Computed values

According to r2SCAN with spin-orbit coupling in second variation, W4MnFeB4 [P4/m, tetragonal] has an orbital moment of the most magnetic atom in r2SCAN of 0.091 μB.
At the r2SCAN with spin-orbit coupling in second variation level, Rb3Mn2Br7 [I4/mmm, tetragonal] shows an orbital moment of the most magnetic atom in r2SCAN of 0.008 μB.